Computed values

r2SCAN meta-GGA run on CaCuSb (space group P63/mmc, #194) finished: electrons per atom (filled shells, Cu 3d) = 9.8, band centre from the Fermi level (filled shells, Cu 3d) = -3.60 eV, electrons per atom (filled shells, Sb 5s) = 1.7, band centre from the Fermi level (filled shells, Sb 5s) = -10.35 eV, electrons per atom (filled shells, Sb 5p) = 4.7, band centre from the Fermi level (filled shells, Sb 5p) = -3.33 eV
r2SCAN meta-GGA run on Ta2NiPd6 (space group Fmmm, #69) finished: electrons per atom (filled shells, Ta 5d) = 3.7, band centre from the Fermi level (filled shells, Ta 5d) = -3.62 eV, electrons per atom (filled shells, Ni 3d) = 8.8, band centre from the Fermi level (filled shells, Ni 3d) = -2.16 eV, electrons per atom (filled shells, Pd 4d) = 9.2, band centre from the Fermi level (filled shells, Pd 4d) = -3.64 eV